{"formula": "Y3CuAs2O2", "sg": "Cmmm", "xc": "r2SCAN+rVV10", "cell volume [Å³]": 287.2, "number of atoms in the cell": 16, "volume per atom [Å³]": 17.95}
{"formula": "ScIrAl2", "sg": "Cmcm", "xc": "r2SCAN+SOC", "cell volume V (Z = 4) [Å³]": 275.3}
{"formula": "Cs2Hf11TaTe8", "sg": "Cmmm", "xc": "r2SCAN+rVV10", "unit cell volume (Z = 2) [Å³]": 1272}
{"formula": "Ta5C3P2", "sg": "R-3m", "xc": "PET-OMAD-S (machine-learned potential)", "unit-cell volume (hexagonal axes, 30 atoms) [Å³]": 382.5, "volume per atom [Å³]": 12.75}